First-principles data

crystal & symmetry & case & functional & result \\
\hline
Mg$_3$Nb$_2$O$_8$ & #12 & T = 300 K & r²SCAN & median MFP of heat-carrying phonons 55 nm; median group velocity v$_g$ of the heat carriers 3.9 km s⁻¹; median phonon lifetime (heat-carrying modes) 13 ps \\
cubic TaC(100)/hexagonal MoTe$_2$(0001) & - & - & r2SCAN+rVV10 & minimum interfacial distance 3.07 Å; interfacial dipole -0.572 eV \\
post-perovskite CaPtO$_3$(001)/cubic CdTe(110) & - & - & r2SCAN+rVV10 & minimum interfacial distance 2.05 Å \\
TlFeVSe$_3$ & #11 & - & r²SCAN & heat of formation -0.69 eV per atom \\